| Formula | Space group | Case | Method | Remark | Result |
|---|---|---|---|---|---|
| rhombohedral AlCu₄Ni₂ | R3m, No. 160 | - | r2SCAN | doubtful | spin polarisation near the Fermi level -37.12 % |
| triclinic CaFeO₇P₂ | P-1, No. 2 | calculated at 300 K | r2SCAN+U | - | lattice thermal conductivity (a) 2.1 W/(m K); lattice thermal conductivity (b) 1.5 W/(m K); lattice thermal conductivity (c) 1.4 W/(m K) |